Computed values

Task: estimate the r2SCAN+rVV10 result for LaPd2Bi2 (P21/m).
Answer: lanthanum 5d density of states at the Fermi energy per eV per lanthanum atom 0.56, lanthanum 4f density of states at the Fermi energy per eV per lanthanum atom 0.13, palladium 4d density of states at the Fermi energy per eV per palladium atom 0.27, bismuth 6s density of states at the Fermi energy per eV per bismuth atom 0.036 and bismuth 6p density of states at the Fermi energy per eV per bismuth atom 0.42

Q: What does r²SCAN give for Ti3Ni3PdAs4 (Pm)?
A: The titanium 3d density of states at the Fermi energy per eV per titanium atom is 0.45, the nickel 3d density of states at the Fermi energy per eV per nickel atom is 0.18, the palladium 4d density of states at the Fermi energy per eV per palladium atom is 0.087, the arsenic 4s density of states at the Fermi energy per eV per arsenic atom is 0.005 and the arsenic 4p density of states at the Fermi energy per eV per arsenic atom is 0.067.

Q: What does r²SCAN give for Pt3Cu3Zn2 (Pmmm)?
A: The platinum 5d density of states at the Fermi energy per eV per platinum atom is 0.25, the copper 3d density of states at the Fermi energy per eV per copper atom is 0.090 and the zinc 3d density of states at the Fermi energy per eV per zinc atom is 0.011.

Task: estimate the r²SCAN result for Ce3Ni2Sn7 (Cmmm).
Answer: cerium 5d density of states at the Fermi energy per eV per cerium atom 0.39, cerium 4f density of states at the Fermi energy per eV per cerium atom 0.53, nickel 3d density of states at the Fermi energy per eV per nickel atom 0.31, tin 5s density of states at the Fermi energy per eV per tin atom 0.038 and tin 5p density of states at the Fermi energy per eV per tin atom 0.18

Q: What does r²SCAN give for LaAg2GaAl (P4/nmm)?
A: The lanthanum 5d density of states at the Fermi energy per eV per lanthanum atom is 1.15, the lanthanum 4f density of states at the Fermi energy per eV per lanthanum atom is 0.092, the silver 4d density of states at the Fermi energy per eV per silver atom is 0.087, the gallium 4s density of states at the Fermi energy per eV per gallium atom is 0.044, the gallium 4p density of states at the Fermi energy per eV per gallium atom is 0.46 and the aluminum 3p density of states at the Fermi energy per eV per aluminum atom is 0.75.

Task: estimate the r²SCAN result for DyNiGa (Pnma).
Answer: dysprosium 5d density of states at the Fermi energy per eV per dysprosium atom 0.57, nickel 3d density of states at the Fermi energy per eV per nickel atom 0.40, gallium 4s density of states at the Fermi energy per eV per gallium atom 0.034 and gallium 4p density of states at the Fermi energy per eV per gallium atom 0.56

Q: What does r²SCAN give for Ba3Rh2Ga9 (Immm)?
A: The barium 5d density of states at the Fermi energy per eV per barium atom is 0.37, the rhodium 4d density of states at the Fermi energy per eV per rhodium atom is 0.53, the gallium 4s density of states at the Fermi energy per eV per gallium atom is 0.028 and the gallium 4p density of states at the Fermi energy per eV per gallium atom is 0.25.

Q: What does r²SCAN give for Y2CuAg (Amm2)?
A: The yttrium 4d density of states at the Fermi energy per eV per yttrium atom is 1.22, the copper 3d density of states at the Fermi energy per eV per copper atom is 0.071 and the silver 4d density of states at the Fermi energy per eV per silver atom is 0.044.

Q: What does r²SCAN give for ErPdGa2 (Cmcm)?
A: The erbium 5d density of states at the Fermi energy per eV per erbium atom is 0.61, the palladium 4d density of states at the Fermi energy per eV per palladium atom is 0.17, the gallium 4s density of states at the Fermi energy per eV per gallium atom is 0.028 and the gallium 4p density of states at the Fermi energy per eV per gallium atom is 0.26.

Task: estimate the r²SCAN result for WMo3 (Pm-3n).
Answer: tungsten 5d density of states at the Fermi energy per eV per tungsten atom 0.33 and molybdenum 4d density of states at the Fermi energy per eV per molybdenum atom 0.43

Q: What does r²SCAN give for SrCo4As12 (Im-3)?
A: The strontium 4d density of states at the Fermi energy per eV per strontium atom is 0.13, the cobalt 3d density of states at the Fermi energy per eV per cobalt atom is 0.55, the arsenic 4s density of states at the Fermi energy per eV per arsenic atom is 0.061 and the arsenic 4p density of states at the Fermi energy per eV per arsenic atom is 0.19.

Q: What does r2SCAN+U give for Ba2NpRuO6 (Fm-3m)?
A: The barium 5d density of states at the Fermi energy per eV per barium atom is 0.031, the neptunium 6d density of states at the Fermi energy per eV per neptunium atom is 0.073, the neptunium 5f density of states at the Fermi energy per eV per neptunium atom is 0.23, the ruthenium 4d density of states at the Fermi energy per eV per ruthenium atom is 1.31 and the oxygen 2p density of states at the Fermi energy per eV per oxygen atom is 0.066.